Computed values

compound & space group & method & remark & total spin moment [μB per formula unit] \\
\hline
LiYAsH & P4/nmm & r2SCAN+rVV10 & - & 0.00 \\
Cu2MgSiTe4 & R-3m & r2SCAN+rVV10 & - & 0.00 \\
ZrCo5 & F-43m & GGA-PBEsol & - & 6.50 \\
ScCo4In & P63mc & r²SCAN & - & 6.51 \\
ZnMn$_{2}$O$_{4}$ (zinc manganite) & I4$_{1}$/amd & rev-vdW-DF2 & in its own antiferromagnetic order & 0.00 \\
HfVCoAl & F-43m & GGA-PBE & - & 3.0 \\
Li$_{3}$AlH$_{6}$ (lithium aluminum hexahydride) & R-3 & r²SCAN & - & 0.00 \\
Ag8In8NTe15 & C2 & r²SCAN & - & 0.00 \\